tetragonal IrTh₃O₄H₅ (space group P4/mbm)
functional: r2SCAN+rVV10, under hydrostatic pressure
bulk modulus from hydrostatic compression: 151 GPa